Q: What does r²SCAN give for Pd2Pt2Sn (space group C2/m, No. 12)?
A: The absorption of a small sphere in water (400 to 700 nm) is 19 μm²/μm³ and the absorption of a small sphere in water (700 to 1350 nm) is 4.9 μm²/μm³.

Q: What does PBEsol give for Ta2Co2Ir3Rh (space group Fmmm, No. 69)?
A: The elastic Debye temperature is 448.7 K.

Q: What does r²SCAN give for Mn3TiSe6 (space group R3, No. 146)?
A: The rms displacement along one axis at 0 K (Mn) is 0.048 Å, the rms displacement along one axis at 0 K (Ti) is 0.052 Å and the rms displacement along one axis at 0 K (Se) is 0.045 Å.

Q: What does r²SCAN give for LaAuGe(0001) (space group P63mc, No. 186) (La-terminated, with Ge beneath)?
A: The work function is 3.26 eV.

Task: estimate the PBEsol result for ZrV2C (space group Cmcm, No. 63) (-1.2% (010) biaxial strain).
Answer: volume 12.3 Å³/atom

Task: estimate the r2SCAN+U result for BaNiF4 (space group Cmc21).
Answer: rms displacement along one axis at 0 K (Ba) 0.041 Å, rms displacement along one axis at 0 K (Ni) 0.041 Å and rms displacement along one axis at 0 K (F) 0.066 Å

Q: What does r2SCAN+rVV10 give for Cs2AuHgCl (space group P4/nmm)?
A: The field gradient Vzz (Cl) is -0.50 ×10²¹ V/m², the field gradient's asymmetry (Cl) is 0.00, the quadrupole coupling size (Cl) is 0.978 MHz and the highest NQR line (Cl) is 0.489 MHz.

Task: estimate the GW (G₀W₀@PBEsol) result for Sn2Pb2S2TeSe (space group Pm, No. 6) (under uniaxial strain of -1.2% in the [100] direction).
Answer: theoretical band gap 0.99 eV

Q: What does r²SCAN give for Cu2(SO4)3 (space group R-3)?
A: The magnetisation is 0.23 T.

Q: What does r²SCAN give for BaSrMgB2S6 (space group Cm, No. 8) (-1% (100) biaxial strain)?
A: The energy relative to the unstrained cell is 1.569 meV/atom and the mean in-plane stress, positive in tension is -1.165 GPa.

Q: What does PBEsol give for α-PdBi2 (space group C2/m, No. 12)?
A: The shear modulus is 22 GPa and the Young's modulus is 59 GPa.

Task: estimate the r²SCAN result for La3Cu2In7 (space group Cmmm, No. 65) (remark: metallic, and in good metals electrons carry most of the heat).
Answer: bulk over shear modulus 1.75, longitudinal sound speed 3.94 km/s, transverse sound speed 2.24 km/s, mean sound speed 2.49 km/s, Debye temperature 253 K and minimum lattice thermal conductivity 0.54 W/(m K)